{"compound": "Ba2Ag(PO4)2", "space_group": "#12", "method": "r2SCAN", "volume of the unit cell (26 atoms) [Å³]": 433.9}
{"compound": "Cs2ZrCl3I3", "space_group": "#160", "method": "PBEsol", "unit cell volume (hexagonal axes) [Å³]": 1042, "number of formula units Z": 3}
{"compound": "C20H28Cd3N2O20", "space_group": "#2", "method": "r2SCAN+rVV10", "unit cell volume [Å³]": 665.0, "number of atoms in the cell": 73}
{"compound": "MgPtSi", "space_group": "Pnma", "method": "r2SCAN", "volume of the unit cell [Å³]": 192.0, "number of formula units Z": 4}
{"compound": "LaSi2", "space_group": "#139", "method": "PET-OMat-S (machine-learned potential)", "cell volume V (6 atoms) [Å³]": 153.4, "volume per atom [Å³]": 25.57}
{"compound": "BaHfN2", "space_group": "#129", "method": "r2SCANh", "volume of the conventional unit cell [Å³]": 143.0, "number of atoms in the cell": 8}
{"compound": "niccolite (NiAs)", "method": "r2SCAN+rVV10", "unit-cell volume [Å³]": 55.80, "number of atoms in the cell": 4}
{"compound": "ordered Sc0.5Al0.5N", "space_group": "#156", "method": "r2SCAN", "volume of the unit cell (4 atoms) [Å³]": 45.32}
{"compound": "Si2GeN4", "space_group": "#1", "method": "LDA", "cell volume V [Å³]": 305.1, "number of formula units Z": 4}
{"compound": "MgZn5S4Te2", "space_group": "Cm", "method": "PET-MAD-S 1.6 (machine-learned potential)", "conventional cell volume [Å³]": 551.0, "number of formula units Z": 2}
{"compound": "La4OsSi", "space_group": "#11", "method": "r2SCAN", "unit-cell volume (Z = 2) [Å³]": 346.3, "volume per atom [Å³]": 28.86}
{"compound": "K4ThO4", "space_group": "#12", "method": "HSE06", "unit cell volume [Å³]": 379.0, "number of formula units Z": 2}
{"compound": "Lu2O3", "space_group": "#148", "method": "PET-OMAD-S+D3(BJ) (machine-learned potential)", "volume of the unit cell (hexagonal axes, 30 atoms) [Å³]": 421.6}
{"compound": "Pd2Au6Bi", "space_group": "C2/m", "method": "r2SCAN", "unit cell volume [Å³]": 324.2, "number of atoms in the cell": 18, "volume per atom [Å³]": 18.01}
{"compound": "HfPdSi", "space_group": "Pnma", "method": "r2SCAN", "unit cell volume (12 atoms) [Å³]": 191.8}
{"compound": "Pd3Zn", "space_group": "#47", "method": "vdW-DF-cx", "unit cell volume (Z = 1) [Å³]": 57.46}
{"compound": "Sr3N2", "space_group": "#167", "method": "N12", "unit cell volume (hexagonal axes) [Å³]": 666.2, "number of formula units Z": 6}
{"compound": "Zr2Cd", "space_group": "#194", "method": "PBEsol", "unit cell volume [Å³]": 128.0, "number of formula units Z": 2, "volume per atom [Å³]": 21.34}
{"compound": "AgAl4", "space_group": "#187", "method": "MS1", "volume of the unit cell [Å³]": 165.4, "number of atoms in the cell": 10, "volume per atom [Å³]": 16.54}
{"compound": "ZrCuZn2", "space_group": "#216", "method": "PET-OMAD-S (machine-learned potential)", "volume of the unit cell [Å³]": 239.0, "number of atoms in the cell": 16}
{"compound": "Au5AsS4", "space_group": "#2", "method": "PET-OMat-S (machine-learned potential)", "remark": "doubtful: it relaxed to a cell whose proportions differ from the given one's by over 8%", "unit cell volume [Å³]": 213.8, "number of atoms in the cell": 10}
{"compound": "HfCS", "space_group": "#164", "method": "r2SCAN+rVV10", "volume of the unit cell [Å³]": 102.9, "number of atoms in the cell": 6}
{"compound": "Bi2SbTe4", "space_group": "#74", "method": "PET-OMat-S (machine-learned potential)", "cell volume (Z = 4) [Å³]": 1008}
{"compound": "Li2MnGeSe4", "space_group": "#121", "method": "PET-OMat-S (machine-learned potential)", "unit cell volume (Z = 2) [Å³]": 387.5}